zirconium gallium antimonide Zr10GaSb6 [P-31m] by r2SCAN => real relative permittivity (n² − k²) at 633 nm 0.64, imaginary part of the dielectric function at 633 nm 18
La-Ru-Sn compound LaRuSn3 [Pm-3n] by r2SCAN => N_5d(E_F) of La in states/(eV·La atom) 0.57, N_4f(E_F) of La in states/(eV·La atom) 0.12, N_4d(E_F) of Ru in states/(eV·Ru atom) 0.89, N_5s(E_F) of Sn in states/(eV·Sn atom) 0.049, N_5p(E_F) of Sn in states/(eV·Sn atom) 0.29
rubidium potassium silver arsenide RbKAgAs [P21/m] by r2SCAN+rVV10 => electron effective mass m* 0.45 m_e
sodium thallium plutonium fluoride Na2TlPuF6 [R3] by r2SCAN shifted to the HSE06 gap => direct optical absorption onset E_onset at 1 μm⁻¹ 4.37 eV, calculated absorption edge offset above E_g 0.57 eV, direct optical absorption onset E_onset at 10 μm⁻¹ 6.97 eV, 589 nm absorption coefficient due to k-conserving transitions 0.00 per μm, ideal PCE at 0.5 μm absorber thickness (direct transitions only) 0.1 %
Fe5CoPt2 [I4/mmm], neutral Pt-on-Co antisite, 32-atom cell by PBEsol => average displacement of first-nearest-neighbor atoms away from the defect site 0.056 Å, largest atomic shift in the host crystal 0.082 Å
silver chromium fluoride AgCrF4 [P21/c], (100) facet, outermost layer half a plane of Ag, subsurface F, from the bulk band edges by r2SCAN+U => E_vac − E_CBM 3.26 eV
cesium lithium bromide CsLi2Br3 [Immm] by r2SCAN+rVV10 => zz component of the Cs electric-field-gradient tensor in its principal axis system 3.93 ×10²¹ V/m², Cs-site field-gradient asymmetry parameter 0.01, abs(C_Q) for Cs 0.326 MHz, highest ν_NQR(Cs) 0.070 MHz, zz component of the Li electric-field-gradient tensor in its principal axis system -0.034 ×10²¹ V/m², Li-site field-gradient asymmetry parameter 0.72
ruthenium tungsten oxide RuWO5 [Amm2], ε_biax = -0.75% in the (100) plane by r2SCAN => N(E) within ~0.2 eV of E_F 0.240 states/eV per atom, strain energy per atom 2.938 meV atom⁻¹, half-trace of the in-plane stress tensor (compression negative) -4.306 GPa
Th-Pt-Cu-Al compound Th2Pt3CuAl4 [P-4m2] by r2SCAN => zz component of the Th electric-field-gradient tensor in its principal axis system 23.1 ×10²¹ V/m², Th-site field-gradient asymmetry parameter 0.26, abs(C_Q) for Th 1735 MHz, highest ν_NQR(Th) 514 MHz, zz component of the Cu electric-field-gradient tensor in its principal axis system -1.34 ×10²¹ V/m², Cu-site field-gradient asymmetry parameter 0.00
strontium chromium niobium oxide Sr4CrNb3O12 [Im-3m] by r2SCAN+U => zz component of the Sr electric-field-gradient tensor in its principal axis system -1.94 ×10²¹ V/m², Sr-site field-gradient asymmetry parameter 0.00, abs(C_Q) for Sr 14.3 MHz, highest ν_NQR(Sr) 2.38 MHz, zz component of the Cr electric-field-gradient tensor in its principal axis system 0.00 ×10²¹ V/m², zz component of the Nb electric-field-gradient tensor in its principal axis system 0.96 ×10²¹ V/m²
potassium calcium scandium bromide KCaScBr6 [P-31c] by r2SCAN+rVV10 => in-plane (ab) hole effective mass 16 m_e, effective mass of holes in the c direction 1.6 m_e
interfacial tellurium impurity on silicon lattice sites, TiSi(101) on Si(001), 1.69 × 10¹⁴ atoms per square centimeter by r2SCAN (remark: a nearly equal site gives another shift; a lone dopant may differ; an idealized interface; this method failed its lab check) => Φ_Bn 0.40 eV, Schottky barrier height for holes 0.38 eV
MoO2ICl [Cc] by r2SCAN+rVV10 => average Bader charge of Mo 2.50 e, average Bader charge of O -0.95 e, average Bader charge of I -0.13 e, average Bader charge of Cl -0.48 e
yttrium protactinium molybdenum oxide Y2PaMoO8 [Cmmm] by r2SCAN => effective mass of holes in the c direction 1.6 m_e, effective hole mass parallel to b 7.5 m_e
magnesium platinum antimonide MgPt7Sb2 [I4/mmm] by r2SCAN => worst-axis resistivity scaling figure of merit ρ_0 × λ 12.8 ×10⁻¹⁶ Ω m²
Cd4TeSe2S [I-42m] by r2SCAN+rVV10 and r2SCAN => longitudinal e_max 0.24 C/m2, effective d_33 along the optimum direction 5.4 pC/N, largest shear piezoelectric modulus d 9.7 pC/N, unsigned hydrostatic piezo coefficient d_h 0.0 pC/N, largest longitudinal open-circuit electric field per unit uniaxial stress 60.1 mV m/N, maximum k_t² 0.8 %
Hg3S2 [Fdd2] by r2SCAN+rVV10 shifted to the HSE06 gap => calculated absorption edge offset above E_g 0.14 eV, direct optical absorption onset E_onset at 10 μm⁻¹ 2.70 eV, 589 nm absorption coefficient due to k-conserving transitions 0.63 per μm, ideal PCE at 0.5 μm absorber thickness (direct transitions only) 18.2 %
calcium bismuth neptunium oxide CaBi2NpO8 [Cmmm] by HSE06 => calculated band-gap energy 0.00 eV
TlAuThTe3 [Cmcm] by r2SCAN+rVV10 => a-axis hole effective mass 0.37 m_e, effective mass of holes in the c direction 1.3 m_e, effective hole mass parallel to b 5.4 m_e
zirconium titanium arsenide ZrTiAs [I4/mmm] by r2SCAN => average on-site harmonic force constant for zirconium 165 N/m, average on-site harmonic force constant for titanium 176 N/m, average on-site harmonic force constant for arsenic 182 N/m
CTe2 [Pbcn] by SG4 => calculated band-gap energy 0.83 eV
bismuth tantalum oxide BiTaO4 [P-1], Sr_Ta defect (site 1 of 2), 1 in every 4 substituted by WC (remark: doubtful: it includes the strain energy of another functional's geometry) => substitution energy E_sub 6.67 eV
strontium calcium gold antimonide SrCaAuSb [F-43m] by LDA => cell volume per atom 26.1 Å3/atom
sillenite Bi12GeO20(100) deposited on SiC(100) (F-43m) by r2SCAN+rVV10 => shortest interfacial contact distance 1.58 Å